Calculations on RbNbV2O8 (No. 62) with r2SCAN yield an electron effective mass for density of states calculations of 6.9 m_0, a 300 K effective density of conduction-band states NC of 4.5e+20 per cm³, an energy distance from the lowest conduction band to the next of 0.00 eV, an effective mass (holes) of 11 m_0, a hole DOS mass mdh of 16 m_0 and a valence band effective density of states Nv at room temperature of 1.6e+21 per cm³.
Calculations on MnO(OH) (No. 9) with r2SCAN+U yield a net magnetization of 0.00 μ_B/atom.
With r2SCAN, we obtain for Hf4PdCu (No. 123) a V/N of 18.9 Å³ per atom.
With r2SCAN+rVV10 with HSE06 band edges, we obtain for BaHfN2(001) with a SrNbO3(010) overlayer (remark: this method failed a lab check: a barrier's change between two metals on one substrate) an n-type Schottky barrier height of -0.0208 eV and a p-type Schottky barrier height of 2.16 eV.
With HSE06, we obtain for BaSr2CoO5 (No. 140) an electronic dielectric constant of 4.29, a refraction index of 2.07, a refractive index anisotropy (Δn) of 0.143, a reflectance in the transparent region below the gap of 0.122 and an electronic polarizability of 17.3 Å³ per formula unit.
Calculations on a neutral Ag monovacancy (VAg) (site 1 of 2) in LaAg4Zn8 (No. 12) (26 atoms per supercell) with vdW-DF-cx yield an electronic density of states near the Fermi level (within about 0.4 eV) of 0.475 states/eV per atom.
Calculations on amorphous Fe70Co17B8Hf5 with r2SCAN (remark: a learned potential made the glass; this method failed its lab check) yield a vibrational thermal conductivity at room temperature of 0.82 W/(m K).
With PET-OMAD-S (machine-learned potential), we obtain for a Ti5WGe2Si2(1 0 0) slab (No. 65) (slab thickness = 5.3 Å) an E_surf of 2.02 J/m^2.
Calculations on ScGe2SbSe5 (No. 156) with r2SCAN+rVV10 yield a volumetric mass density of 5.46 g/cm^3, an E_compound − E_competing phases of 61 meV per atom and a cohesive energy of 3.86 eV/atom.
Calculations on BaGeF6 (No. 166) with r2SCAN yield an electron effective mass for density of states calculations of 0.61 m_0, a 300 K effective density of conduction-band states NC of 1.2e+19 per cm³, an energy distance from the lowest conduction band to the next of 3.29 eV, an effective mass (holes) of 3.4 m_0, a hole DOS mass mdh of 3.8 m_0 and a valence band effective density of states Nv at room temperature of 1.9e+20 per cm³.
With r2SCAN+rVV10, we obtain for Na3SnCl7 (No. 8) a min ω_opt(Γ) of 42 cm^-1, a frequency of the highest optical mode at the Γ point (LO–TO splitting included) of 330 cm^-1 and an average frequency of the IR-active modes of 115 cm^-1.
Calculations on ZnGeSe2 (No. 156) with HSE06 with spin–orbit coupling yield an intrinsic Seebeck coefficient along the a axis at 900 K of -458 uV/K and an undoped thermopower at 900 K with ∇T along c of 405 uV/K.
Calculations on Co3GeSi (Cmcm) (spins ferromagnetic) with r2SCAN yield a net magnetization of 0.32 μ_B/atom.
With TPSS, we obtain for Mo2Ni2Ge3Si (No. 6) a calculated electronic band gap of 0.00 eV.
Calculations on a Zn4B6O13(1 1 1) slab (No. 217) with PBEsol (remark: may be polar) yield an E_surf of 1.28 J/m^2.
With SevenNet-l3i5 (machine-learned potential), we obtain for MnIr3 (No. 63) a V/N of 13.9 Å³ per atom.
With r2SCAN, we obtain for RaAc2PtO5 (No. 127) (remark: without LO-TO splitting) an ω_max(Γ) of 661 cm^-1.
With vdW-DF3-opt2, we obtain for La2PoI2 (No. 164) a calculated electronic band gap of 0.00 eV.
Calculations on MgCo2SbO6 (No. 146) with r2SCAN+U yield a valence band effective density of states Nv at room temperature of 4.3e+20 per cm³, a separation of the two highest valence bands in the VBM spin channel of 0.18 eV and an energy spacing ΔE between the α- and β-spin valence-band tops of 0.13 eV.
Calculations on a Cl dopant on a S site (ClS) in Zn3P2S8 (No. 118) (Wyckoff 8i, x = 0.03, y = 0.24, z = 0.37, growth conditions giving the defect its lowest formation energy) with r2SCAN with HSE06 band edges (remark: further charges may be stable) yield a formation energy at the VBM for charge state +1 of -0.25 eV, a formation energy at the VBM for charge state 0 of 1.50 eV and a formation energy at the VBM for charge state -1 of 3.21 eV.
With r2SCAN+rVV10 with HSE06 band edges, we obtain for an AlAs(100)/Cu2CdGeSe4(001) stack a valence band step from Cu2CdGeSe4 to AlAs of 0.63 eV and a conduction band step from Cu2CdGeSe4 to AlAs of 1.78 eV.
With r2SCAN, we obtain for NaZn(CO3)(OH) (Pc) (remark: signs depend on the cell's orientation) a Pockels tensor component r23 of 3.19 pm/V, a Pockels tensor component r42 of 2.37 pm/V, a Pockels tensor component r33 of -2.36 pm/V, a Pockels tensor component r62 of 1.08 pm/V, a Pockels tensor component r21 of 1.07 pm/V and a Pockels tensor component r13 of 0.99 pm/V.
Calculations on Li2AuBi (F-43m) with r2SCAN yield a ħω_p of 3.56 eV, a √⟨v_F²⟩ of 9.84 ×10⁵ m/s and a resistivity–mean free path product (ρλ) of 38.8 ×10⁻¹⁶ Ω m².
With r2SCAN, we obtain for Ca3Au4In2Ga2 (No. 164) a V/N of 22.8 Å³ per atom.